Calculations on the La-Au-Al compound LaAu8Al4 (I4/mmm) with r2SCAN yield an EFG tensor eigenvalue Vzz for La of 5.75 ×10²¹ V/m², an asymmetry parameter of the electric field gradient at La of 0.00, an absolute value of the nuclear quadrupole coupling constant of lanthanum of 28.7 MHz, a maximum lanthanum nuclear quadrupole resonance (NQR) frequency of 6.14 MHz, an EFG tensor eigenvalue Vzz for Al of -0.76 ×10²¹ V/m² and an asymmetry parameter of the electric field gradient at Al of 0.07.